formula & symmetry & method & remark & energy of mixing from Y2Ge2O7 and Y2Si2O7 in the P43212 structure [meV/atom] \\
\hline
Y$_4$Si$_3$GeO$_{14}$ & No. 4 & DFT-LDA & doubtful: it includes the strain energy of another functional's geometry & 3.015 \\